Simulation summary

Task: estimate the PBEsol+DMFT result for MoMn2N (No. 160) (+1% biaxial strain in the (11-20) plane).
Answer: γ 25.980 mJ/(mol K²)

Q: What does PBEsol+DMFT give for NbTiZrSb (No. 139)?
A: The γ is 7.188 mJ/(mol K²).

Q: What does PBEsol+DMFT give for VTaSi4 (No. 123) (1 + 1 superlattice)?
A: The γ is 5.142 mJ/(mol K²).

Task: estimate the PBEsol+DMFT result for a slab model of the (100) surface of Zn4CdMgO6 (about 13 Å thick ({001} on the underlying tetragonal axes), with Cu for the outermost Zn).
Answer: γ 31.33 mJ/(mol K²)

Task: estimate the PBEsol+DMFT result for the (001) surface of LaRhGe (C2/m) (5.2 Å film).
Answer: γ 6.240 mJ/(mol K²)

Task: estimate the PBEsol+DMFT result for Ni2ScSb (No. 194).
Answer: γ 9.908 mJ/(mol K²)

Task: estimate the PBEsol+DMFT result for HgNiYGe2 (No. 119) (+1.5% biaxial strain in the (001) plane).
Answer: γ 3.655 mJ/(mol K²)

Q: What does PBEsol+DMFT give for Fe3DyB2 (No. 191)?
A: The γ is 27.486 mJ/(mol K²).

Task: estimate the PBEsol+DMFT result for NbB3 (No. 166).
Answer: γ 0.572 mJ/(mol K²)

Q: What does PBEsol+DMFT give for a (0001) slab of Co (No. 191) (8.0 Å film)?
A: The γ is 20.77 mJ/(mol K²).

Q: What does PBEsol+DMFT give for AlTi2C (No. 166)?
A: The γ is 3.436 mJ/(mol K²).
As measured, AlTi2C (MAX phase, P63/mmc) has a Sommerfeld coefficient of 4.6 mJ/(mol K²) (low-temperature heat capacity).

Task: estimate the PBEsol+DMFT result for Ru2YGeSi (No. 42).
Answer: γ 5.695 mJ/(mol K²)

Q: What does PBEsol+DMFT give for Cu6AgNi (No. 25)?
A: The γ is 9.928 mJ/(mol K²).

Task: estimate the PBEsol+DMFT result for a (100) slab of VTiAs (No. 129) (8.9 Å film).
Answer: γ 7.956 mJ/(mol K²)

Task: estimate the PBEsol+DMFT result for NiAs-type TiAs (No. 194).
Answer: γ 5.070 mJ/(mol K²)

Q: What does PBEsol+DMFT give for the (110) surface of NbPt2 (I4/mmm) (7.2 Å film)?
A: The γ is 4.296 mJ/(mol K²).

Q: What does PBEsol+DMFT give for the (110) surface of VRuCoGa (F-43m) (4.1 Å film)?
A: The γ is 10.816 mJ/(mol K²).

Task: estimate the PBEsol+DMFT result for PdAg (Pmmn).
Answer: γ 1.334 mJ/(mol K²)

Q: What does PBEsol+DMFT give for CoVGe (No. 62) (-1% biaxial strain in the (100) plane)?
A: The γ is 3.783 mJ/(mol K²).

Task: estimate the PBEsol+DMFT result for Co4Zn (I4/m).
Answer: γ 69.55 mJ/(mol K²)

Q: What does PBEsol+DMFT give for Al4CuRu (No. 156)?
A: The γ is 10.002 mJ/(mol K²).

Task: estimate the PBEsol+DMFT result for HfZrTi2Ge2 (Fmm2).
Answer: γ 18.072 mJ/(mol K²)

Q: What does PBEsol+DMFT give for V2HfN3 (No. 11)?
A: The γ is 11.964 mJ/(mol K²).

Q: What does PBEsol+DMFT give for MoCrTi (No. 74)?
A: The γ is 4.896 mJ/(mol K²).

Task: estimate the PBEsol+DMFT result for Cu3SrO4 (No. 65).
Answer: γ 25.184 mJ/(mol K²)

Q: What does PBEsol+DMFT give for Nb3MoS5Se3 (P3m1)?
A: The γ is 23.74 mJ/(mol K²).

Task: estimate the PBEsol+DMFT result for VSeS (No. 6) (on the lattice of TaSeS).
Answer: γ 16.614 mJ/(mol K²)

Task: estimate the PBEsol+DMFT result for ZnTi4 (No. 139) (-1.2% biaxial strain in the (100) plane).
Answer: γ 17.945 mJ/(mol K²)

Q: What does PBEsol+DMFT give for Mg4NiRhCo2Sb4 (I222)?
A: The γ is 46.10 mJ/(mol K²).

Q: What does PBEsol+DMFT give for MoW2Ta (No. 225)?
A: The γ is 3.792 mJ/(mol K²).

Task: estimate the PBEsol+DMFT result for CuNi2 (No. 164) (+0.75% biaxial strain in the (0001) plane).
Answer: γ 41.55 mJ/(mol K²)

Task: estimate the PBEsol+DMFT result for Ni2PtCo (No. 99).
Answer: γ 76.96 mJ/(mol K²)